First-principles data

At the r²SCAN+rVV10 level, HgCd2Te3 [Cmc21] (at 300 K) shows a lattice contribution to the thermal conductivity along a within one grain of size 100 nm of 0.55 W/m·K, a κL along b in a single 100 nm grain of 0.56 W/m·K and a phonon thermal conductivity in the c direction inside one 100 nm grain of 0.65 W/m·K.

At the r2SCAN level, orthorhombic Gd₂HfO₅ [Pnma] (at a temperature of 300 K) shows a lattice contribution to the thermal conductivity along a within one grain of size 100 nm of 2.5 W/m·K, a κL along b in a single 100 nm grain of 5.6 W/m·K and a phonon thermal conductivity in the c direction inside one 100 nm grain of 2.5 W/m·K.